First-principles data

With SG4, we obtain for Cd₃Hg₆S₄Te₆Zn in Pm a cell volume V of 596.5 Å³ and a number of formula units Z of 1.

Calculations on Cu₃Ge₂SiY₃ in P6̄2m with LDA yield a volume of the unit cell (9 atoms) of 155.3 Å³.

Calculations on HfZrTi2Si8 in Amm2 with r²SCAN yield a unit cell volume of 368.0 Å³, a number of formula units Z of 2 and a volume per atom of 15.33 Å³.

Calculations on Cs3KH4 in Pm-3m with r²SCAN yield a unit cell volume of 244.6 Å³, a number of formula units Z of 1 and a volume per atom of 30.58 Å³.

With r²SCAN, we obtain for Au₂Y in Imma a volume of the conventional unit cell of 260.3 Å³ and a number of formula units Z of 4.

Calculations on Ti2Mo in P4/mmm with MACE-MPA-0 (machine-learned potential) yield a cell volume (Z = 2) of 98.35 Å³.

With HSE06+D3(BJ), we obtain for Nb₃Te₈V in P6̄m2 a conventional cell volume (12 atoms) of 290.4 Å³.

Calculations on AsGeSe₂Y₄ in P2/m with PBEsol yield a conventional cell volume (8 atoms) of 190.1 Å³.

Calculations on LiO₂Sc in P6₃/mmc with r²SCAN yield a unit cell volume of 80.08 Å³ and a number of formula units Z of 2.

With PBEsol, we obtain for GaGe₂MgSr in I4̄m2 a volume of the unit cell of 219.6 Å³ and a number of atoms in the cell of 10.

Calculations on CaHf₃O₇ in R3̄m with r²SCAN yield a volume of the conventional unit cell (hexagonal axes, Z = 6) of 763.0 Å³.

With PBEsol, we obtain for Cd₃GaLa₄ in R3̄m a cell volume V (hexagonal axes) of 671.0 Å³ and a number of atoms in the cell of 24.